Calculated properties

| Compound | Symmetry | Theory | Result |
|---|---|---|---|
| RbCsAuBi | Ama2 | DFT-PBEsol | lowest zone-centre optic mode frequency (negative when imaginary) 25.08 cm-1 |
| orthorhombic Fr2ZnGe | Cmcm | r2SCAN shifted to the HSE06 gap | theoretical onset–gap separation (E_onset − E_gap) 0.61 eV; absorption threshold for vertical transitions at α = 10 μm⁻¹ 1.25 eV; linear absorption coefficient (direct transitions, 589 nm) 43 per μm; η_max of an ideal 0.5 μm thick solar cell (direct transitions only) 5.6 % |
| triclinic C16H12NiO12 | P-1 | r2SCAN+rVV10 | shear modulus 14.9 GPa; Young's modulus 38.6 GPa; Poisson coefficient 0.30; density 2.08 g/cm3; incompressibility K 21.7 GPa; A^U 17 |
| monoclinic BePH | C2/m | r2SCAN+rVV10 | electron effective mass m* 0.53 m_e |